DFT results

According to DFT (r2SCAN), the yttrium rhodium platinum silicide YRhPtSi2 (space group I-4m2, No. 119) has a states at Fermi level with spin-orbit coupling of 0.49 per eV per atom and a cohesive energy with spin-orbit coupling of 5.90 eV/atom.
At the DFT (r2SCAN) level, TaV5Mo2 (space group I4/mmm) shows a states at Fermi level with spin-orbit coupling of 1.05 per eV per atom.
At the DFT (r2SCAN) level, Cu2La2AsO2Te (space group P4mm, No. 99) shows a states at Fermi level with spin-orbit coupling of 0.22 per eV per atom.
At the DFT (r2SCAN) level, BaPdAu2In4 (space group R-3m) shows a states at Fermi level with spin-orbit coupling of 0.46 per eV per atom.
According to DFT (r2SCAN), intermetallic ZnGaSn2 (space group R3m, No. 160) has a states at Fermi level with spin-orbit coupling of 0.30 per eV per atom.
According to r²SCAN+rVV10, Sb8Te3 (space group R-3m, No. 166) has a states at Fermi level with spin-orbit coupling of 0.03 per eV per atom.
According to r²SCAN+U, the sodium iron iridium oxide Na2FeIrO6 (space group Cm, No. 8) has a states at Fermi level with spin-orbit coupling of 0.36 per eV per atom.
According to r²SCAN+rVV10, CuSbSe2 (space group R3m, No. 160) has a states at Fermi level with spin-orbit coupling of 0.26 per eV per atom.
According to DFT (r2SCAN), the yttrium gold aluminum silicide Y2Au3Al4Si (space group P-4m2, No. 115) has a states at Fermi level with spin-orbit coupling of 0.35 per eV per atom.
According to DFT (r2SCAN), intermetallic MnAgAuZn (space group F-43m, No. 216) has a states at Fermi level with spin-orbit coupling of 0.35 per eV per atom.
According to DFT (r2SCAN), intermetallic W2RuPt (space group P4/mmm, No. 123) has a states at Fermi level with spin-orbit coupling of 0.50 per eV per atom and a cohesive energy with spin-orbit coupling of 6.76 eV/atom.
According to DFT (r2SCAN), ThSiS (space group I4/mmm, No. 139) has a states at Fermi level with spin-orbit coupling of 0.16 per eV per atom.
At the DFT (r2SCAN) level, Ca2RhPtZn (space group Imm2) shows a states at Fermi level with spin-orbit coupling of 0.35 per eV per atom and a cohesive energy with spin-orbit coupling of 3.93 eV/atom.
At the DFT (r2SCAN) level, the manganese platinum silicide MnPt5Si (space group P4/mmm, No. 123) shows a states at Fermi level with spin-orbit coupling of 0.55 per eV per atom and a cohesive energy with spin-orbit coupling of 5.39 eV/atom.
At the DFT (r2SCAN) level, intermetallic Sr3Ag4Sn2 (space group C2/m, No. 12) shows a states at Fermi level with spin-orbit coupling of 0.58 per eV per atom.
At the DFT (r2SCAN) level, Pd4InSn12 (space group Im-3) shows a states at Fermi level with spin-orbit coupling of 0.39 per eV per atom.
According to r²SCAN+rVV10, the potassium thallium copper chloride K2TlCuCl5 (space group P4/mmm, No. 123) has a states at Fermi level with spin-orbit coupling of 0.23 per eV per atom.
According to DFT (r2SCAN), intermetallic Ca3Pt2Zn (space group Pnma, No. 62) has a states at Fermi level with spin-orbit coupling of 0.38 per eV per atom and a cohesive energy with spin-orbit coupling of 3.78 eV/atom.
According to DFT (r2SCAN), Y2CTe (space group R3m, No. 160) has a states at Fermi level with spin-orbit coupling of 0.07 per eV per atom.
According to DFT (r2SCAN), the barium platinum rhodium nitride Ba2PtRhN2 (space group Pmmm, No. 47) has a states at Fermi level with spin-orbit coupling of 0.31 per eV per atom.
At the r²SCAN+rVV10 level, Ba2AuSb2 (space group C2/m) shows a states at Fermi level with spin-orbit coupling of 0.05 per eV per atom.
At the DFT (r2SCAN) level, the lanthanum chromium iridium arsenide La2CrIr3As4 (space group P-4m2, No. 115) shows a states at Fermi level with spin-orbit coupling of 0.36 per eV per atom.
At the DFT (r2SCAN) level, HfZr3CN3 (space group Pm-3m) shows a states at Fermi level with spin-orbit coupling of 0.28 per eV per atom and a cohesive energy with spin-orbit coupling of 7.32 eV/atom.
At the DFT (r2SCAN) level, intermetallic HfNbRh6 (space group P4/mmm, No. 123) shows a states at Fermi level with spin-orbit coupling of 0.56 per eV per atom and a cohesive energy with spin-orbit coupling of 6.18 eV/atom.
According to r²SCAN+rVV10, the strontium antimonide Sr3Sb (space group Pnma, No. 62) has a states at Fermi level with spin-orbit coupling of 0.33 per eV per atom.
At the DFT (r2SCAN) level, C15 Mn2U shows a states at Fermi level with spin-orbit coupling of 1.10 per eV per atom.
According to DFT (r2SCAN), the rhodium tin telluride Rh2SnTe (space group P2_1/c, No. 14) has a states at Fermi level with spin-orbit coupling of 0.43 per eV per atom.
According to DFT (r2SCAN), Ir2GeSb (space group Pmc2_1, No. 26) has a states at Fermi level with spin-orbit coupling of 0.16 per eV per atom.
According to DFT (r2SCAN), Sr2Au2In (space group P4/mbm) has a states at Fermi level with spin-orbit coupling of 0.54 per eV per atom.
According to DFT (r2SCAN), intermetallic MnPdAuZn (space group I-4m2, No. 119) has a states at Fermi level with spin-orbit coupling of 0.30 per eV per atom.
According to r²SCAN+rVV10, PtTiSe4 (space group P2/m) has a states at Fermi level with spin-orbit coupling of 0.04 per eV per atom.
At the DFT (r2SCAN) level, the lithium platinum phosphide Li2PtP2 (space group P4/mbm, No. 127) shows a states at Fermi level with spin-orbit coupling of 0.25 per eV per atom and a cohesive energy with spin-orbit coupling of 3.81 eV/atom.